{"compound": "Cu3NbTe4", "space_group": "#111", "method": "r²SCAN+rVV10", "first-step O2 uptake by mass [%]": 5.0}